Q: What does r2SCAN give for NiSn with Fe on 2 of 10 Ni sites?
A: The excess volume relative to the pure elements is -9.39 %, the energy of formation ΔEf is -0.1790 eV/atom and the energy with respect to the most stable combination of other phases is 0.0472 eV/atom.

Task: estimate the r2SCAN result for Ag3In:Fe (7 Fe_Ag per 15 Ag sites) (remark: it fails the test of stability).
Answer: excess volume relative to the pure elements -5.56 %, energy of formation ΔEf 0.134 eV/atom and energy with respect to the most stable combination of other phases 0.17 eV/atom

Q: What does r2SCAN give for Pd3In7 with Ni on 2 of 6 Pd sites and Sn on 1 of 14 In sites?
A: The excess volume relative to the pure elements is -7.78 %, the energy of formation ΔEf is -0.371 eV/atom and the energy with respect to the most stable combination of other phases is -0.0019 eV/atom.

Task: estimate the r2SCAN result for Au9In4:Sb (3 Sb_In per 16 In sites) (remark: it fails the test of stability).
Answer: excess volume relative to the pure elements -1.84 %, energy of formation ΔEf -0.1107 eV/atom and energy with respect to the most stable combination of other phases 0.0364 eV/atom

Q: What does r2SCAN give for Pd13Ga5:Pt (3 Pt_Pd per 26 Pd sites)?
A: The excess volume relative to the pure elements is -9.05 %, the energy of formation ΔEf is -0.5665 eV/atom and the energy with respect to the most stable combination of other phases is -0.0042 eV/atom.

Q: What does r2SCAN give for Cu9Al4:Ni (14 Ni_Cu per 36 Cu sites) (remark: it fails the test of stability)?
A: The excess volume relative to the pure elements is -5.25 %, the energy of formation ΔEf is -0.335 eV/atom and the energy with respect to the most stable combination of other phases is 0.060 eV/atom.

Q: What does r2SCAN give for Ag9In4 with Ni on 7 of 36 Ag sites and Al on 3 of 16 In sites (remark: it fails the test of stability)?
A: The excess volume relative to the pure elements is -6.24 %, the energy of formation ΔEf is -0.0592 eV/atom and the energy with respect to the most stable combination of other phases is 0.086 eV/atom.

Q: What does r2SCAN give for Cu5Sn4 with In on 2 of 12 Sn sites?
A: The excess volume relative to the pure elements is -6.24 %, the energy of formation ΔEf is -0.0409 eV/atom and the energy with respect to the most stable combination of other phases is 0.0068 eV/atom.

Task: estimate the r2SCAN result for AuSn:In (3 In_Sn per 10 Sn sites).
Answer: excess volume relative to the pure elements 1.37 %, energy of formation ΔEf -0.2277 eV/atom and energy with respect to the most stable combination of other phases -0.0171 eV/atom

Task: estimate the r2SCAN result for the FeSn intermetallic.
Answer: excess volume relative to the pure elements -6.70 %, energy of formation ΔEf 1.186 kJ/mol and energy with respect to the most stable combination of other phases 1.18 kJ/mol

Q: What does r2SCAN give for co-substituted Au9In4 (Pd on 4/36 Au sites, Pb on 2/16 In sites)?
A: The excess volume relative to the pure elements is -6.35 %, the energy of formation ΔEf is -0.2008 eV/atom and the energy with respect to the most stable combination of other phases is 0.0051 eV/atom.

Q: What does r2SCAN give for CuGa2 with Zn on 1 of 7 Cu sites and Sb on 3 of 14 Ga sites (remark: it fails the test of stability)?
A: The excess volume relative to the pure elements is -4.29 %, the energy of formation ΔEf is 0.00736 eV/atom and the energy with respect to the most stable combination of other phases is 0.13 eV/atom.

Q: What does r2SCAN give for Pd2Al3:Zn (4 Zn_Pd per 8 Pd sites)?
A: The excess volume relative to the pure elements is 5.78 %, the energy of formation ΔEf is -0.3617 eV/atom and the energy with respect to the most stable combination of other phases is 0.0447 eV/atom.

Task: estimate the r2SCAN result for CuBi:Au (2 Au_Cu per 12 Cu sites).
Answer: excess volume relative to the pure elements -6.08 %, energy of formation ΔEf 0.0682 eV/atom and energy with respect to the most stable combination of other phases 0.082 eV/atom

Task: estimate the r2SCAN result for co-substituted CuGa2 (Zn on 1/7 Cu sites, Pb on 3/14 Ga sites) (remark: it fails the test of stability).
Answer: excess volume relative to the pure elements -1.79 %, energy of formation ΔEf 0.0325 eV/atom and energy with respect to the most stable combination of other phases 0.103 eV/atom

Task: estimate the r2SCAN result for co-substituted AgIn2 (Au on 2/8 Ag sites, Al on 6/16 In sites) (remark: it fails the test of stability).
Answer: excess volume relative to the pure elements -0.279 %, energy of formation ΔEf -0.0290 eV/atom and energy with respect to the most stable combination of other phases 0.12 eV/atom